First-principles data

1. Be15Cu8Ta6 (space group Fm-3m): r2SCAN plasmonic quality −ε1/ε2 at 633 nm 0.13, sunlight absorbed by an opaque piece 40 %, daylight through a 10 nm film 21 %, mean interband ε2 from 800 to 2500 nm 51
2. Pt7Ca10Ge3 (space group P63/mcm): r2SCAN plasmonic quality −ε1/ε2 at 633 nm 0.40, sunlight absorbed by an opaque piece 47 %, daylight through a 10 nm film 38 %, width of hyperbolic range 0.00 eV, mean interband ε2 from 800 to 2500 nm 32